Calculated properties

Q: What does HSE give for a Mg_Zr-Si_Zr pair in monoclinic ZrO2 [P21/c] (remark: the host may rearrange around Mg_Zr–Si_Zr(0))?
A: The spin magnetic moment in the 0 charge state is 0 μ_B.

Q: What does HSE give for a Mg_Sc-V_Sc pair in cubic Sc2O3 [Ia-3]?
A: The spin magnetic moment in the -1 charge state is 1 μ_B.

Task: estimate the HSE result for a Si_Ga-O_i pair in β-Ga2O3 [C2/m].
Answer: spin magnetic moment in the +1 charge state 0 μ_B and spin magnetic moment in the -1 charge state 0 μ_B

Task: estimate the HSE result for Zn_i in ZnO.
Answer: spin magnetic moment in the +2 charge state 0 μ_B

Task: estimate the HSE result for a Ca_Hf-Ti_Hf pair in monoclinic HfO2 [P21/c] (remark: the host may rearrange around Ca_Hf–Ti_Hf(+2)).
Answer: spin magnetic moment in the +2 charge state 2 μ_B

Q: What does HSE give for a Ti_Mg-V_O pair in MgO (remark: Ti_Mg–v_O(+4) may not be converged)?
A: The spin magnetic moment in the +4 charge state is 0 μ_B.

Q: What does HSE give for V_Ge in zincblende SiGe [F-43m] (modeled as an ordered alloy) (remark: v_Ge(-2) can rearrange into a lower defect)?
A: The spin magnetic moment in the -2 charge state is 2 μ_B.

Task: estimate the HSE result for F on O's site next to La on Al's site in alpha-Al2O3 [R-3c] (remark: some electrons of F_O–La_Al(-2) may be the host's own).
Answer: spin magnetic moment in the -2 charge state 1 μ_B

Task: estimate the HSE result for Ga on As's site next to interstitial Li in zinc-blende GaAs [F-43m].
Answer: spin magnetic moment in the 0 charge state 1 μ_B and spin magnetic moment in the -1 charge state 0 μ_B

Q: What does HSE give for a Li_Zn-V_Ga pair in InGaZnO4 [P2/m] (modeled as an ordered alloy) (remark: Li_Zn–v_Ga(-4) can rearrange into a lower defect; Li_Zn–v_Ga(-4) may not be converged; Li_Zn–v_Ga can rearrange into a lower defect)?
A: The spin magnetic moment in the -4 charge state is 0 μ_B.

Q: What does HSE give for a Cd_In-P_In pair in InP?
A: The spin magnetic moment in the +1 charge state is 0 μ_B, the spin magnetic moment in the 0 charge state is 1 μ_B and the spin magnetic moment in the -1 charge state is 0 μ_B.

Task: estimate the HSE result for Mn on Ga's site next to Zn on Ga's site in wurtzite GaN [P63mc].
Answer: spin magnetic moment in the +1 charge state 2 μ_B, spin magnetic moment in the 0 charge state 3 μ_B, spin magnetic moment in the -1 charge state 4 μ_B and spin magnetic moment in the -2 charge state 5 μ_B

Q: What does HSE give for As_C in C [Fd-3m]?
A: The spin magnetic moment in the +1 charge state is 0 μ_B and the spin magnetic moment in the 0 charge state is 1 μ_B.

Q: What does HSE give for Te on Sb's site next to a vacancy of Sb in zinc-blende GaSb [F-43m] (remark: the host may rearrange around Te_Sb–v_Sb(+2); Te_Sb–v_Sb can rearrange into a lower defect)?
A: The spin magnetic moment in the +2 charge state is 0 μ_B.

Q: What does HSE give for a F_O-Ti_Hf pair in HfSiO4 [I41/amd]?
A: The spin magnetic moment in the +1 charge state is 0 μ_B, the spin magnetic moment in the 0 charge state is 1 μ_B, the spin magnetic moment in the -1 charge state is 2 μ_B and the spin magnetic moment in the -3 charge state is 2 μ_B.

Q: What does HSE give for an O_F-V_F pair in fluorite CaF2?
A: The spin magnetic moment in the +1 charge state is 1 μ_B, the spin magnetic moment in the 0 charge state is 0 μ_B, the spin magnetic moment in the -1 charge state is 1 μ_B and the spin magnetic moment in the -2 charge state is 0 μ_B.

Task: estimate the HSE result for an Al_Si-B_C pair in 3C-SiC [F-43m].
Answer: spin magnetic moment in the 0 charge state 0 μ_B, spin magnetic moment in the -1 charge state 1 μ_B and spin magnetic moment in the -2 charge state 0 μ_B

Q: What does HSE give for V_O in sinoite (Si2N2O)?
A: The spin magnetic moment in the +2 charge state is 0 μ_B, the spin magnetic moment in the 0 charge state is 0 μ_B, the spin magnetic moment in the -1 charge state is 1 μ_B and the spin magnetic moment in the -2 charge state is 0 μ_B.

Task: estimate the HSE result for C_Si in Si.
Answer: spin magnetic moment in the 0 charge state 0 μ_B

Task: estimate the HSE result for a F_O-V_Si pair in zircon (ZrSiO4) (remark: F_O–v_Si(+1) can rearrange into a lower defect; the host may rearrange around F_O–v_Si(+1); F_O–v_Si can rearrange into a lower defect).
Answer: spin magnetic moment in the +1 charge state 2 μ_B

Q: What does HSE give for a V_Al-H_i pair in AlN?
A: The spin magnetic moment in the -1 charge state is 1 μ_B and the spin magnetic moment in the -2 charge state is 0 μ_B.

Task: estimate the HSE result for a F_O-Hf_Ge pair in alpha-quartz GeO2 (remark: F_O–Hf_Ge(-1) has rearranged away from the named sites).
Answer: spin magnetic moment in the -1 charge state 0 μ_B

Task: estimate the HSE result for P on Si's site next to P on Si's site in β-Si3N4 [P63/m] (remark: P_Si–P_Si(-6) may not be converged; some electrons of P_Si–P_Si(-6) may be the host's own).
Answer: spin magnetic moment in the -6 charge state 0 μ_B

Task: estimate the HSE result for Mg on Al's site next to Mg on Al's site in rhombohedral LaAlO3 [R-3c] (remark: a level of Mg_Al–Mg_Al may be missing).
Answer: spin magnetic moment in the -2 charge state 0 μ_B